| Formula | Space group | System | Method | Remark | Total magnetic moment per atom [μ_B/atom] |
|---|---|---|---|---|---|
| Cs2MnI6 | Fm-3m | - | HSE06 | doubtful: the cell isn't fully relaxed | 0.33 |
| rhombohedral barium nitride Ba2N | R-3m | - | r2SCAN+rVV10 | - | 0.00 |
| hexagonal calcium phosphide Ca5P3 | P6_3/mcm | - | r2SCAN | - | 0.12 |
| monoclinic iron palladium telluride Fe3PdTe8 | C2/m | - | MS-B86bl | - | 0.27 |
| ScCo3Ru3P4 | P-6m2 | - | r2SCAN | - | 0.00 |
| tetragonal lithium magnesium arsenide LiMgAs | P4/nmm | - | r2SCAN | - | 0.00 |
| tetragonal barium scandium iron oxide Ba2ScFeO6 | P4/mmm | ++− spin pattern | BEEF-vdW | - | 0.12 |
| monoclinic Ni3TeSe | P2_1/m | - | r2SCAN | - | 0.00 |